Computed values

CsBiSiS4 (P21/c); r2SCAN+rVV10; energy above hull 0.0 meV/atom; cohesive energy 3.89 eV/atom; density 4.24 g/cm³; formation energy with spin-orbit coupling -0.919 eV/atom; vs lab value: density = 4.225 g/cm³ (monoclinic, 153 K, from X-ray cell)
F2 I4 Rb2 Ti1 (C2/m, monoclinic); r2SCAN+rVV10; energy above hull 48 meV/atom; cohesive energy 3.56 eV/atom; density 4.10 g/cm³; formation energy with spin-orbit coupling -1.980 eV/atom
Co2ClF3 (C2/m); r2SCAN+U+rVV10; energy above hull 90 meV/atom; density 3.77 g/cm³
Mn2SnO4 (Imma); r2SCAN+U; energy above hull 0.0 meV/atom; density 5.51 g/cm³; formation energy with spin-orbit coupling -1.986 eV/atom
As1 K1 O5 Pu1 (C2/c, monoclinic); r2SCAN+U; energy above hull 14 meV/atom; density 5.59 g/cm³
Na1 S2 Y1 (R-3m, rhombohedral); r2SCAN; energy above hull 0.0 meV/atom; cohesive energy 4.92 eV/atom; density 3.22 g/cm³
As2 Ba6 Bi1 Br3 (C2/m, monoclinic); r2SCAN+rVV10; energy above hull 26 meV/atom; cohesive energy 4.03 eV/atom; density 4.97 g/cm³; formation energy with spin-orbit coupling -1.817 eV/atom
F1 O4 V2 (Cc, monoclinic); r2SCAN+U; energy above hull 61 meV/atom; density 3.09 g/cm³
Nb1 O4 Sb1 (Cm, monoclinic); r2SCAN; energy above hull 66 meV/atom; cohesive energy 5.63 eV/atom; density 5.02 g/cm³; formation energy with spin-orbit coupling -2.230 eV/atom; vs lab value: Nb1 O4 Sb1 (stibiocolumbite, Pna21): density = 5.68 g/cm³
Bi1 Lu1 O3 (C2/c, monoclinic); r2SCAN; energy above hull 31 meV/atom; cohesive energy 5.57 eV/atom; density 9.26 g/cm³; formation energy with spin-orbit coupling -2.456 eV/atom
C36H36N2O3Zn (C2, monoclinic); r2SCAN+rVV10; energy above hull 146 meV/atom; cohesive energy 5.02 eV/atom; density 1.38 g/cm³
Mg2ScWO6 (P1); r2SCAN+U; energy above hull 57 meV/atom; density 5.67 g/cm³